Simulation summary

Q: What does r2SCAN meta-GGA give for La<sub>6</sub>Si<sub>2</sub>N (P2<sub>1</sub>/c, no. 14)?
A: The 5d-projected electron count per La site in the occupied bands is 2.0, the mean energy of the filled lanthanum 5d states measured from the Fermi level is -1.53 eV, the 4f-projected electron count per La site in the occupied bands is 0.1, the mean energy of the filled lanthanum 4f states measured from the Fermi level is -1.42 eV, the 3p-projected electron count per Si site in the occupied bands is 3.0 and the mean energy of the filled silicon 3p states measured from the Fermi level is -1.68 eV.

Task: estimate the r2SCAN with spin–orbit coupling result for electrons in GaF3 (R-3c).
Answer: largest ratio of power factor to scattering time at room temperature 3.0 ×10¹⁰ W/(m K² s), largest ratio of power factor to scattering time at 600 K 8.3 ×10¹⁰ W/(m K² s) and largest ratio of power factor to scattering time at 900 K 15 ×10¹⁰ W/(m K² s)

Task: estimate the AM05 result for the tantalum oxide Ta<sub>2</sub>O<sub>5</sub> (C2/m, no. 12) ((100) in-plane biaxial strain of +2%).
Answer: E<sub>strained</sub> − E<sub>unstrained</sub> 6.244 meV atom⁻¹ and mean biaxial stress (tension positive) 2.744 GPa

Q: What does r2SCAN with spin–orbit coupling give for the strontium bismuth iron oxide Sr<sub>2</sub>BiFeO<sub>6</sub> (P2<sub>1</sub>/c, no. 14)?
A: The m<sub>orb</sub>(Fe) for M ∥ b is 0.013 μB.

Task: estimate the r2SCAN meta-GGA result for LaAu<sub>2</sub>Al intermetallic (R-3m, no. 166).
Answer: wavenumber of the lowest-lying optical phonon at the Brillouin zone centre (negative if imaginary) 82.06 cm^-1

Task: estimate the r2SCAN+rVV10 result for Cmc21 K2Se3(100) on Fd-3m Si(110), fit 3.
Answer: interface separation energy 1.28 J m⁻², smallest cross-interface atomic separation 2.33 Å and interface dipole Δ 0.379 eV

Task: estimate the r2SCAN meta-GGA result for the chromium manganese boride Cr<sub>2</sub>MnB<sub>2</sub> (P4/mbm, no. 127).
Answer: B–B nearest-neighbor distance 1.79 Å, nearest-neighbour bond length d(Cr–B) 2.20 Å and nearest-neighbour bond length d(Mn–B) 2.23 Å

Q: What does r2SCAN+rVV10 with HSE06 band edges give for SnSe(100) (Pnma)/tetragonal SnO<sub>2</sub>(100)?
A: The band offset VBM(film) − VBM(substrate) is 2.65 eV and the band offset CBM(film) − CBM(substrate) is 0.78 eV.

Q: What does r2SCAN+rVV10 shifted to the HSE06 gap give for C<sub>15</sub>H<sub>12</sub>BrN<sub>3</sub>O (P2<sub>1</sub>, no. 4)?
A: The threshold energy for direct absorption of 1 per micrometer is 3.94 eV, the theoretical excess of the optical onset over the energy gap is 0.18 eV, the threshold energy for direct absorption of 10 per micrometer is 4.27 eV, the α at 589 nm (direct transitions only) is 0.00 per μm and the limiting efficiency of a 0.5-micrometre-thick solar cell based on the direct absorption spectrum is 0.1 %.

Measurements on Na3AlF6 (P21/c) find a refractive index of 1.349 (cryolite, visible light) and a size of the birefringence of 0.001 (cryolite, single crystal, at 589 nm).
Task: estimate the DFT (PBE) result for Na3AlF6 (P21/c) (remark: of the electrons alone, at long wavelengths).
Answer: optical refractive index 1.37 and optical birefringence 0.00159

In experiments on Pb0.5Sr0.5TiO3 (alloy), the optical gap is 3.55 eV (film).
Task: estimate the G0W0 with spin-orbit coupling result for the strontium lead titanium oxide SrPbTi<sub>2</sub>O<sub>6</sub> (P4/mmm, no. 123).
Answer: theoretical band-gap energy 2.99 eV

Task: estimate the r2SCAN meta-GGA result for BiF3 (Pnma).
Answer: electric field gradient V<sub>zz</sub> at Bi 8.17 ×10²¹ V/m², asymmetry parameter of the electric field gradient at Bi 0.70, absolute value of eQV_zz/h at the bismuth nucleus 83.4 MHz and highest Bi NQR frequency 13.3 MHz